First-principles data

| Crystal | Symmetry | Theory | Result |
|---|---|---|---|
| LiZnP | F-43m | r2SCAN | mean force-constant self-term for Li 54 N/m; mean force-constant self-term for Zn 85 N/m; mean force-constant self-term for P 147 N/m |
| MgRhF6 | P312 | r2SCAN | mean force-constant self-term for Mg 152 N/m; mean force-constant self-term for Rh 751 N/m; mean force-constant self-term for F 140 N/m |
| ilmenite-type CoMnO3 | - | r²SCAN+U | mean force-constant self-term for Co 181 N/m; mean force-constant self-term for Mn 455 N/m; mean force-constant self-term for O 234 N/m |
| Cs2AsOF5 | I4mm, No. 107 | r2SCAN | mean force-constant self-term for Cs 32 N/m; mean force-constant self-term for As 723 N/m; mean force-constant self-term for O 266 N/m; mean force-constant self-term for F 143 N/m |
| CaSnB2S6 | R-3, No. 148 | r2SCAN | mean force-constant self-term for Ca 73 N/m; mean force-constant self-term for Sn 160 N/m; mean force-constant self-term for B 296 N/m; mean force-constant self-term for S 171 N/m |
| Fr2AgCmCl6 | Fm-3m, No. 225 | r²SCAN+rVV10 | mean force-constant self-term for Fr 20 N/m; mean force-constant self-term for Ag 41 N/m; averaged Cm onsite IFC 166 N/m; mean force-constant self-term for Cl 51 N/m |
| Cu6InO8 | Fm-3m, No. 225 | r2SCAN | mean force-constant self-term for Cu 262 N/m; mean force-constant self-term for In 227 N/m; mean force-constant self-term for O 205 N/m |
| LaZnSbS | R-3m, No. 166 | r²SCAN+rVV10 | mean force-constant self-term for La 119 N/m; mean force-constant self-term for Zn 53 N/m; mean force-constant self-term for Sb 93 N/m; mean force-constant self-term for S 110 N/m |
| diiridium trisulfide | R-3c, No. 167 | r2SCAN | mean force-constant self-term for Ir 329 N/m; mean force-constant self-term for S 253 N/m |
| BaRhGe3 | I4mm, No. 107 | r2SCAN | mean force-constant self-term for Ba 97 N/m; mean force-constant self-term for Rh 150 N/m; mean force-constant self-term for Ge 90 N/m |
| Ag2F5 | C2/m | r2SCAN | mean force-constant self-term for Ag 325 N/m; mean force-constant self-term for F 109 N/m |
| β-disilver telluride | P2_1/c, No. 14 | r2SCAN | mean force-constant self-term for Ag 42 N/m; mean force-constant self-term for Te 75 N/m |
| Cs3FeBr5 | I4/mcm, No. 140 | r²SCAN+U+rVV10 | mean force-constant self-term for Cs 26 N/m; mean force-constant self-term for Fe 121 N/m; mean force-constant self-term for Br 46 N/m |
| CaO | P63/mmc | r2SCAN | mean force-constant self-term for Ca 162 N/m; mean force-constant self-term for O 130 N/m |
| ferrous dihydrogen pyrophosphate | C2/c, No. 15 | r²SCAN+U | mean force-constant self-term for Fe 161 N/m; mean force-constant self-term for H 191 N/m; mean force-constant self-term for P 1050 N/m; mean force-constant self-term for O 408 N/m |
| 2H-CuAlO2 | P63/mmc | r2SCAN | mean force-constant self-term for Cu 173 N/m; mean force-constant self-term for Al 333 N/m; mean force-constant self-term for O 294 N/m |
| CaYMo2O8 | I-4, No. 82 | r²SCAN+U | mean force-constant self-term for Ca 117 N/m; mean force-constant self-term for Y 197 N/m; mean force-constant self-term for Mo 735 N/m; mean force-constant self-term for O 232 N/m |
| BiSe2 | C2/m | r²SCAN+rVV10 | mean force-constant self-term for Bi 87 N/m; mean force-constant self-term for Se 95 N/m |
| BaSc3(BO3)4 | R32 | r2SCAN | mean force-constant self-term for Ba 114 N/m; mean force-constant self-term for Sc 176 N/m; mean force-constant self-term for B 557 N/m; mean force-constant self-term for O 293 N/m |
| Cs4Co3F10 | P-1, No. 2 | r²SCAN+U | mean force-constant self-term for Cs 39 N/m; mean force-constant self-term for Co 208 N/m; mean force-constant self-term for F 79 N/m |
| CaCoP2O7 | P-1, No. 2 | r²SCAN+U | mean force-constant self-term for Ca 117 N/m; mean force-constant self-term for Co 142 N/m; mean force-constant self-term for P 1027 N/m; mean force-constant self-term for O 360 N/m |